Simulation summary

When vanadium dioxide(B) (space group C2/m) is calculated with r2SCAN+U, the unit cell volume (24 atoms) is 273.1 Å³ and the volume per atom is 11.38 Å³.
When HgLi2SiO4 (space group Pnma) is calculated with r²SCAN, the unit-cell volume (Z = 4) is 360.6 Å³.
We ran GGA-PBEsol on TlLiCd3O4 (space group Cm) and found that its cell volume is 269.6 Å³ and its number of atoms in the cell is 18.
We ran r²SCAN on Ti3SnO8 (space group Immm) and found that its unit cell volume is 260.2 Å³, its number of formula units Z is 2 and its volume per atom is 10.84 Å³.